Simulation summary

scheelite HfGeO4(001)/cubic Ge(111) interface
functional: r²SCAN+rVV10 with HSE06 band edges
VBO (film − the substrate): -4.15 eV
CBO (film − the substrate): 1.42 eV

omega-phase Ti, neutral Vac_Ti, 2d (1/3, 2/3, z) with z = 0.5, Ti-rich chemical potentials
functional: r²SCAN
ΔE_f without atomic relaxation: 2.36 eV
total magnetic moment change ΔM: 0.7 μB

AsC2SbTi4 (space group No. 187)
functional: r²SCAN
ρ × λ (worst axis): 26.2 ×10⁻¹⁶ Ω m²

F6RhTl (space group No. 12)
functional: r²SCAN+rVV10
hole effective mass m_h* at 17° to the [10−1] axis: 5.7 m_0
hole effective mass m_h* at 19° to the [101] axis: 12 m_0

Bi6O12Tc (space group No. 2)
functional: r²SCAN
magnitude of m_s(Tc) with SOC: 0.48 μB

NaLiP2O6 (space group C2/c)
functional: r²SCAN
E_f: -2.42 eV/atom

C2MnO6Sr (space group No. 167)
functional: r²SCAN+U
bulk modulus B: 87 GPa

Mg3AuZn2 (space group P4/mmm)
functional: r²SCAN
optical dielectric constant (real part, 633 nm): -31
optical dielectric constant (imaginary part, 633 nm): 13

Pt9TiV2 (space group No. 123)
functional: r²SCAN
d_NN(V–Pt): 2.75 Å
Pt–Pt nearest-neighbor distance: 2.76 Å
d_NN(Ti–Pt): 2.76 Å

FeMo5Nb6 (space group No. 71)
functional: r²SCAN
d ln μ/d ln V of the magnetic moment μ: 2.96
bulk modulus −V(∂P/∂V): 211 GPa

InS4Sb (space group No. 10)
functional: r²SCAN+rVV10
magnetization M: 0.00 μ_B/atom

AsBaFMg (space group No. 129), holes
functional: HSE06 + spin-orbit coupling
peak thermoelectric power factor per relaxation time at 300 K for a thermopower magnitude of 100 μV/K or more: 11 ×10¹⁰ W/(m K² s)

O12P4V (space group No. 12)
functional: r²SCAN+U
effective density of states for holes at T = 300 K: 5.6e+20 cm⁻³
spacing between the uppermost valence band and the next one of like spin: 0.00 eV
energy distance to the opposite-spin VBM: 0.33 eV

N6Na3NbTa2 (space group No. 12)
functional: r²SCAN
m_e* along b: 0.58 m_0
m_e* along a: 0.59 m_0
electron effective mass perpendicular to the ab plane: 1.1 m_0

AlZr5 (space group No. 189)
functional: PBEsol
density of electronic states g(E) within roughly 0.4 eV on either side of the Fermi level: 0.972 states/eV per atom

MgSe2Sn (space group No. 166)
functional: HSE06
remark: doubtful: it includes the strain energy of another functional's geometry
E_f: -0.84 eV/atom

ZnAlON (space group Pmc21), Mg on Al's site, in equilibrium with the phases into which the crystal would decompose
functional: r²SCAN with HSE06 band edges
remark: further charges may be stable
formation energy with the Fermi level at midgap: 1.82 eV

Ti3ZnCN (space group P-3m1)
functional: r²SCAN
wavelength of the dip in R(λ): 520 nm
minimum reflectance of the dip: 48 %

(100)-oriented GeNi3S4 surface (space group No. 5), top layer NiGe, then S and, on the other side, top layer S, then S and 2 Ni
functional: r²SCAN
average surface energy: 0.78 J m-2
directionally averaged mean tensile surface stress f: -0.1 N/m

AsBi3Co4La2 (space group No. 38)
functional: PBEsol
lowest zone-centre optic mode frequency (negative when imaginary): 28.19 cm^-1

tetragonal Ti4O5(001) on a tetragonal LaCuOS(001) substrate
functional: r²SCAN+rVV10
remark: this method failed a lab check: work of separation
separation work: 1.43 J m-2

B6GaO18ScSr6 (space group No. 148)
functional: HSE06
calculated electronic band gap: 6.73 eV

As2AuSb (space group No. 12)
functional: r²SCAN
R(450 nm): 59 %
R(550 nm): 62 %
R(633 nm): 62 %
R(650 nm): 63 %

C4H7Al3FN2O12P3 (space group No. 2)
functional: r²SCAN+rVV10
⟨q_Bader⟩(F): -0.91 e